Computed values

Within r2SCAN, CoSnS (Pmn2_1, #31) is found to have a zz component of the S electric-field-gradient tensor in its principal axis system of -3.28 ×10²¹ V/m², an electric field gradient asymmetry η at the sulfur nucleus of 0.74, an unsigned quadrupole coupling constant (QCC) of S of 5.51 MHz and a max. NQR freq. (S) of 2.99 MHz.
Within r2SCAN, Cs3Na2CuF9 (P-3m1, #164) is found to have a zz component of the Na electric-field-gradient tensor in its principal axis system of -0.35 ×10²¹ V/m², an electric field gradient asymmetry η at the sodium nucleus of 0.32, an unsigned quadrupole coupling constant (QCC) of Na of 0.881 MHz, a max. NQR freq. (Na) of 0.448 MHz, a zz component of the Cu electric-field-gradient tensor in its principal axis system of -0.64 ×10²¹ V/m² and an electric field gradient asymmetry η at the copper nucleus of 0.12.
Within r²SCAN+rVV10, SrHgI2 (R-3m, #166) is found to have a zz component of the Sr electric-field-gradient tensor in its principal axis system of 0.63 ×10²¹ V/m², an electric field gradient asymmetry η at the strontium nucleus of 0.00, an unsigned quadrupole coupling constant (QCC) of Sr of 4.65 MHz, a max. NQR freq. (Sr) of 0.775 MHz, a zz component of the I electric-field-gradient tensor in its principal axis system of -0.64 ×10²¹ V/m² and an electric field gradient asymmetry η at the iodine nucleus of 0.00.
BaSr3Pt (Pmn21) was studied in r²SCAN+rVV10, where its zz component of the Ba electric-field-gradient tensor in its principal axis system equals -4.32 ×10²¹ V/m², its electric field gradient asymmetry η at the barium nucleus equals 0.24, its unsigned quadrupole coupling constant (QCC) of Ba equals 24.7 MHz and its max. NQR freq. (Ba) equals 12.4 MHz.
Y5Rh6In (Immm) was studied in r2SCAN, where its zz component of the In electric-field-gradient tensor in its principal axis system equals -1.21 ×10²¹ V/m², its electric field gradient asymmetry η at the indium nucleus equals 0.67, its unsigned quadrupole coupling constant (QCC) of In equals 22.6 MHz and its max. NQR freq. (In) equals 3.63 MHz.
Within r2SCAN, Sc3Fe7Ga2 (R-3m, #166) is found to have a zz component of the Ga electric-field-gradient tensor in its principal axis system of -9.01 ×10²¹ V/m², an electric field gradient asymmetry η at the gallium nucleus of 0.00, an unsigned quadrupole coupling constant (QCC) of Ga of 37.3 MHz and a max. NQR freq. (Ga) of 18.6 MHz.
Within r2SCAN, K2Pd(NO3)4 (P21/c) is found to have a zz component of the K electric-field-gradient tensor in its principal axis system of 2.02 ×10²¹ V/m², an electric field gradient asymmetry η at the potassium nucleus of 0.81, an unsigned quadrupole coupling constant (QCC) of K of 2.94 MHz and a max. NQR freq. (K) of 1.62 MHz.
Within r2SCAN, Ca2CoIr2 (Immm, #71) is found to have a zz component of the Ca electric-field-gradient tensor in its principal axis system of -3.66 ×10²¹ V/m², an electric field gradient asymmetry η at the calcium nucleus of 0.68, an unsigned quadrupole coupling constant (QCC) of Ca of 3.61 MHz, a max. NQR freq. (Ca) of 0.737 MHz and a zz component of the Co electric-field-gradient tensor in its principal axis system of 1.63 ×10²¹ V/m².
Within r²SCAN+rVV10, NiSeCl (Pmmn, #59) is found to have a zz component of the Cl electric-field-gradient tensor in its principal axis system of -14.5 ×10²¹ V/m², an electric field gradient asymmetry η at the chlorine nucleus of 0.07, an unsigned quadrupole coupling constant (QCC) of Cl of 28.7 MHz and a max. NQR freq. (Cl) of 14.3 MHz.
NH4(H2O2)F (Pnma, #62) was studied in r²SCAN+rVV10, where its zz component of the N electric-field-gradient tensor in its principal axis system equals -0.55 ×10²¹ V/m², its electric field gradient asymmetry η at the nitrogen nucleus equals 0.72, its unsigned quadrupole coupling constant (QCC) of N equals 0.273 MHz, its max. NQR freq. (N) equals 0.254 MHz, its zz component of the O electric-field-gradient tensor in its principal axis system equals 28.3 ×10²¹ V/m² and its electric field gradient asymmetry η at the oxygen nucleus equals 0.69.
Within r2SCAN, Ti10Al3Sb3 (P-62m, #189) is found to have a zz component of the Al electric-field-gradient tensor in its principal axis system of 2.25 ×10²¹ V/m², an electric field gradient asymmetry η at the aluminum nucleus of 0.81, an unsigned quadrupole coupling constant (QCC) of Al of 7.98 MHz, a max. NQR freq. (Al) of 2.18 MHz, a zz component of the Sb electric-field-gradient tensor in its principal axis system of -11.4 ×10²¹ V/m² and an electric field gradient asymmetry η at the antimony nucleus of 0.90.
AuAsTe (Cm, #8) was studied in r²SCAN+rVV10, where its zz component of the As electric-field-gradient tensor in its principal axis system equals 5.79 ×10²¹ V/m², its electric field gradient asymmetry η at the arsenic nucleus equals 0.47, its unsigned quadrupole coupling constant (QCC) of As equals 43.5 MHz, its max. NQR freq. (As) equals 22.5 MHz, its zz component of the Te electric-field-gradient tensor in its principal axis system equals 16.9 ×10²¹ V/m² and its electric field gradient asymmetry η at the tellurium nucleus equals 0.67.
Within r2SCAN, Pr3Ni (Pnma) is found to have a zz component of the Ni electric-field-gradient tensor in its principal axis system of 4.99 ×10²¹ V/m², an electric field gradient asymmetry η at the nickel nucleus of 0.18, an unsigned quadrupole coupling constant (QCC) of Ni of 19.6 MHz and a max. NQR freq. (Ni) of 9.84 MHz.
Within r²SCAN+rVV10, CsKTiSe3 (C2/m, #12) is found to have a zz component of the Cs electric-field-gradient tensor in its principal axis system of 2.82 ×10²¹ V/m², an electric field gradient asymmetry η at the cesium nucleus of 0.83, an unsigned quadrupole coupling constant (QCC) of Cs of 0.234 MHz, a max. NQR freq. (Cs) of 0.046 MHz, a zz component of the K electric-field-gradient tensor in its principal axis system of -1.05 ×10²¹ V/m² and an electric field gradient asymmetry η at the potassium nucleus of 0.37.
TiFeCo2Ir2Al2 (P-4m2, #115) was studied in r2SCAN, where its zz component of the Co electric-field-gradient tensor in its principal axis system equals -0.22 ×10²¹ V/m² and its unsigned quadrupole coupling constant (QCC) of Co equals 2.25 MHz.
Within r2SCAN, Y2Cu6Ga (P-3m1, #164) is found to have a zz component of the Y electric-field-gradient tensor in its principal axis system of -1.36 ×10²¹ V/m², an electric field gradient asymmetry η at the yttrium nucleus of 0.00, a zz component of the Cu electric-field-gradient tensor in its principal axis system of 1.98 ×10²¹ V/m², an electric field gradient asymmetry η at the copper nucleus of 0.38, an unsigned quadrupole coupling constant (QCC) of Cu of 10.5 MHz and a max. NQR freq. (Cu) of 5.40 MHz.
Within r²SCAN+rVV10, La2PtP (R-3m, #166) is found to have a zz component of the La electric-field-gradient tensor in its principal axis system of -2.77 ×10²¹ V/m², an electric field gradient asymmetry η at the lanthanum nucleus of 0.00, an unsigned quadrupole coupling constant (QCC) of La of 13.8 MHz, a max. NQR freq. (La) of 2.96 MHz, a zz component of the P electric-field-gradient tensor in its principal axis system of 0.57 ×10²¹ V/m² and an electric field gradient asymmetry η at the phosphorus nucleus of 0.00.
Within r²SCAN+rVV10, Fr5PaSe5 (C2/m, #12) is found to have a zz component of the Pa electric-field-gradient tensor in its principal axis system of 34.9 ×10²¹ V/m² and an electric field gradient asymmetry η at the protactinium nucleus of 0.43.
Within r²SCAN+rVV10, Ag2ScSn3Te6 (C2/m, #12) is found to have a zz component of the Ag electric-field-gradient tensor in its principal axis system of -0.96 ×10²¹ V/m², an electric field gradient asymmetry η at the silver nucleus of 0.51, a zz component of the Sc electric-field-gradient tensor in its principal axis system of 1.11 ×10²¹ V/m², an electric field gradient asymmetry η at the scandium nucleus of 0.04, an unsigned quadrupole coupling constant (QCC) of Sc of 5.89 MHz and a max. NQR freq. (Sc) of 1.26 MHz.
Within r2SCAN, MgIn11 (P4/mmm) is found to have a zz component of the Mg electric-field-gradient tensor in its principal axis system of 0.11 ×10²¹ V/m², an electric field gradient asymmetry η at the magnesium nucleus of 0.00, an unsigned quadrupole coupling constant (QCC) of Mg of 0.537 MHz and a max. NQR freq. (Mg) of 0.161 MHz.
Within r2SCAN, V2FeAl (I4/mmm) is found to have a zz component of the Fe electric-field-gradient tensor in its principal axis system of -0.90 ×10²¹ V/m², an electric field gradient asymmetry η at the iron nucleus of 0.00, a zz component of the Al electric-field-gradient tensor in its principal axis system of 0.58 ×10²¹ V/m², an electric field gradient asymmetry η at the aluminum nucleus of 0.00, an unsigned quadrupole coupling constant (QCC) of Al of 2.06 MHz and a max. NQR freq. (Al) of 0.617 MHz.
Within r2SCAN, Hf2CTe (P6_3/mmc, #194) is found to have a zz component of the Hf electric-field-gradient tensor in its principal axis system of 8.08 ×10²¹ V/m², an electric field gradient asymmetry η at the hafnium nucleus of 0.00, an unsigned quadrupole coupling constant (QCC) of Hf of 659 MHz, a max. NQR freq. (Hf) of 141 MHz, a zz component of the C electric-field-gradient tensor in its principal axis system of 0.07 ×10²¹ V/m² and an electric field gradient asymmetry η at the carbon nucleus of 0.00.
BaPbGa4O8 (Imm2, #44) was studied in r2SCAN, where its zz component of the Ba electric-field-gradient tensor in its principal axis system equals -13.7 ×10²¹ V/m², its electric field gradient asymmetry η at the barium nucleus equals 0.24, its unsigned quadrupole coupling constant (QCC) of Ba equals 77.9 MHz, its max. NQR freq. (Ba) equals 39.3 MHz, its zz component of the Pb electric-field-gradient tensor in its principal axis system equals 12.5 ×10²¹ V/m² and its electric field gradient asymmetry η at the lead nucleus equals 0.12.
Within r2SCAN, CuAsO4 (C2/c, #15) is found to have a zz component of the Cu electric-field-gradient tensor in its principal axis system of -15.6 ×10²¹ V/m², an electric field gradient asymmetry η at the copper nucleus of 0.05, an unsigned quadrupole coupling constant (QCC) of Cu of 83.0 MHz, a max. NQR freq. (Cu) of 41.5 MHz, a zz component of the As electric-field-gradient tensor in its principal axis system of -2.44 ×10²¹ V/m² and an electric field gradient asymmetry η at the arsenic nucleus of 0.60.
Within r2SCAN, NiPt3B2 (Pm, #6) is found to have a zz component of the Ni electric-field-gradient tensor in its principal axis system of -4.97 ×10²¹ V/m², an electric field gradient asymmetry η at the nickel nucleus of 0.32, an unsigned quadrupole coupling constant (QCC) of Ni of 19.5 MHz and a max. NQR freq. (Ni) of 9.91 MHz.
Within r2SCAN, NbV7Mo4 (P-1) is found to have a zz component of the Nb electric-field-gradient tensor in its principal axis system of -4.68 ×10²¹ V/m², an electric field gradient asymmetry η at the niobium nucleus of 0.86, an unsigned quadrupole coupling constant (QCC) of Nb of 36.2 MHz and a max. NQR freq. (Nb) of 5.66 MHz.
LaMnPoO6 (C2/c) was studied in r²SCAN+U, where its zz component of the La electric-field-gradient tensor in its principal axis system equals -10.0 ×10²¹ V/m², its electric field gradient asymmetry η at the lanthanum nucleus equals 0.33, its unsigned quadrupole coupling constant (QCC) of La equals 49.9 MHz, its max. NQR freq. (La) equals 10.6 MHz, its zz component of the Mn electric-field-gradient tensor in its principal axis system equals -3.95 ×10²¹ V/m² and its electric field gradient asymmetry η at the manganese nucleus equals 0.27.
Within r²SCAN+U, CsMgUF6 (Imma, #74) is found to have a zz component of the Cs electric-field-gradient tensor in its principal axis system of 6.16 ×10²¹ V/m², an electric field gradient asymmetry η at the cesium nucleus of 0.86, an unsigned quadrupole coupling constant (QCC) of Cs of 0.511 MHz, a max. NQR freq. (Cs) of 0.101 MHz, a zz component of the Mg electric-field-gradient tensor in its principal axis system of 1.44 ×10²¹ V/m² and an electric field gradient asymmetry η at the magnesium nucleus of 0.31.
Within r²SCAN+rVV10, Ba6TeSe5 (C2/m, #12) is found to have a zz component of the Te electric-field-gradient tensor in its principal axis system of -0.24 ×10²¹ V/m² and an electric field gradient asymmetry η at the tellurium nucleus of 0.05.
HfVCr (Imma, #74) was studied in r2SCAN, where its zz component of the Hf electric-field-gradient tensor in its principal axis system equals 3.23 ×10²¹ V/m², its electric field gradient asymmetry η at the hafnium nucleus equals 0.41, its unsigned quadrupole coupling constant (QCC) of Hf equals 264 MHz, its max. NQR freq. (Hf) equals 55.5 MHz, its zz component of the V electric-field-gradient tensor in its principal axis system equals 0.71 ×10²¹ V/m² and its electric field gradient asymmetry η at the vanadium nucleus equals 0.80.
Within r2SCAN, Ti8MnGe2 (Immm) is found to have a zz component of the Mn electric-field-gradient tensor in its principal axis system of 5.59 ×10²¹ V/m², an electric field gradient asymmetry η at the manganese nucleus of 0.34, an unsigned quadrupole coupling constant (QCC) of Mn of 44.6 MHz, a max. NQR freq. (Mn) of 13.1 MHz, a zz component of the Ge electric-field-gradient tensor in its principal axis system of -3.09 ×10²¹ V/m² and an electric field gradient asymmetry η at the germanium nucleus of 0.94.
LaPt5Si2 (Immm) was studied in r2SCAN, where its zz component of the La electric-field-gradient tensor in its principal axis system equals 7.68 ×10²¹ V/m², its electric field gradient asymmetry η at the lanthanum nucleus equals 0.56, its unsigned quadrupole coupling constant (QCC) of La equals 38.3 MHz, its max. NQR freq. (La) equals 7.93 MHz, its zz component of the Si electric-field-gradient tensor in its principal axis system equals 3.69 ×10²¹ V/m² and its electric field gradient asymmetry η at the silicon nucleus equals 0.02.